SnPd12Mg3 [P4/mmm, no. 123] by r²SCAN → bulk modulus 149 GPa
cubic lead sulfide (100)/orthorhombic ruthenium diphosphide (101) stack by r2SCAN+rVV10 → ideal work of separation 1.12 J/m^2, shortest film–substrate distance 2.29 Å, interface dipole -1.38 eV
ordered CaGe0.5Si0.5 [P2_1/m, no. 11] by r²SCAN → (ρλ)_max (worst transport axis) 51.8 ×10⁻¹⁶ Ω m²
Mn3Cd2O8 [C2/m, no. 12], at 600 K by r2SCAN+U → upper cut-off frequency enclosing 50% of the integrated spectral thermal conductivity κ(ω) 66 cm^-1, upper cut-off frequency enclosing 90% of the integrated spectral thermal conductivity κ(ω) 272 cm^-1